First-principles data

According to DFT-r2SCAN, CuPd2F6 in Pbca has a conventional cell volume (Z = 4) of 427.3 Å³ and a volume per atom of 11.87 Å³.
According to r2SCAN+D4, Hg3Se5Zn2 in Imm2 has a conventional cell volume (20 atoms) of 525.3 Å³.
At the r2SCAN+rVV10 level, Pb2Rb2SeTe2 in C2/m shows a unit-cell volume of 587.9 Å³, a number of atoms in the cell of 14 and a volume per atom of 41.99 Å³.
According to DFT-PBEsol, Al2Ru in P4/mmm has a cell volume (3 atoms) of 49.61 Å³.
At the r2SCAN+D4 level, NaSbTe2 in R3m shows a volume of the conventional unit cell (hexagonal axes, 12 atoms) of 382.0 Å³ and a volume per atom of 31.83 Å³.
At the DFT-r2SCAN level, AlPd2Sc3 in P4/mmm shows a volume of the conventional unit cell of 110.5 Å³ and a number of atoms in the cell of 6.
At the DFT-r2SCAN level, Ni2InO4 in Fd-3m shows a unit cell volume (56 atoms) of 612.1 Å³.
According to DFT-PBE, Na in Im-3m has a unit cell volume (2 atoms) of 74.09 Å³.
At the PET-OMat-S (machine-learned potential) level, KGeP in R3m shows a conventional cell volume (hexagonal axes, Z = 3) of 234.1 Å³.
At the DFT-r2SCAN level, CrMnTe2Tl in I-4m2 shows a unit cell volume (Z = 2) of 283.4 Å³.
According to DFT-r2SCAN, Cd4STe5Zn2 in P3m1 has a unit cell volume of 376.7 Å³, a number of formula units Z of 1 and a volume per atom of 31.39 Å³.
At the DFT-r2SCAN level, CaMgS2 in R-3m shows a volume of the unit cell (hexagonal axes, 12 atoms) of 242.2 Å³.
According to DFT-r2SCAN, HgTe2Zn in R3m has a cell volume (hexagonal axes) of 766.9 Å³ and a number of formula units Z of 6.
According to DFT-r2SCAN, Ir3Sc4Zn in R-3m has a unit-cell volume (hexagonal axes, 24 atoms) of 406.3 Å³.
At the DFT-PBEsol level, Ni in I4/mmm shows a unit-cell volume (2 atoms) of 20.96 Å³ and a volume per atom of 10.48 Å³.
According to DFT-r2SCAN, Ag2SbTe in P-6m2 has a cell volume of 98.06 Å³ and a number of formula units Z of 1.